Calculated properties

In the lab, In2S3 (I41/amd) shows a formation enthalpy of -355.6 kJ/mol (298 K). With r2SCAN+rVV10, we obtain for In2S3 (I4_1md, #109) a ΔHf of -0.66 eV atom⁻¹. As measured, unstrained PbNb0.5Fe0.5O3 (alloy, rhombohedral perovskite, R3m) has a density of 8.47 g/cm³ (ceramic, 298 K, X-ray density, X-ray diffraction). With HSE06, we obtain for Pb2FeNbO6 (Fm-3m, #225) (uniaxial strain ε = +0.8% along [110]) (remark: not the ground state) a density ρ of 8.593 g/cc, a mean nearest-neighbour (NN) spacing of 2.146 angstrom, a minimum first-shell distance around Fe of 2.007 angstrom, a d_max from Fe to its first coordination shell of 2.023 angstrom and a mean ε_trans of -0.224 %.